Computed values

compound & space group & case & functional & result \\
\hline
C14H15IO4S & P-1 & - & r2SCAN+rVV10 shifted to the HSE06 gap & index of refraction at 51° to the b-axis for a wavelength of 589 nm 1.64; refractive index at 27° from [001] at a wavelength of 589 nm 1.82; refractive index at 589 nm in a direction 24° from the a axis 1.97 \\
rubidium gadolinium iridium oxide (Rb$_{2}$GdIrO$_{6}$) & Fm$\bar{3}$m, #225 & - & r²SCAN & calculated band gap with SOC 0.00 eV \\
magnesium iron rhodium oxide (MgFeRhO$_{4}$) & P4$_{1}$22, #91 & at T = 600 K & r2SCAN+U & lattice thermal conductivity 14 W/mK; phonon thermal conductivity of the isotopically pure crystal 14 W/mK; lattice thermal conductivity including grain-boundary scattering (100 nm grains) 7.6 W/mK; thermal diffusivity due to phonons 4.0 mm²/s; C$_{V}$ per unit volume 3.57 MJ/(m³ K); specific-heat-weighted anharmonic phonon linewidth in percent of frequency 1.3 \\
MgF$_{2}$(110)/cubic ZnS(110) heterostructure & - & - & r2SCAN+rVV10 with HSE06 band edges & valence band lineup (MgF$_{2}$ measured from ZnS) -4.68 eV; conduction band lineup (MgF$_{2}$ measured from ZnS) 1.55 eV \\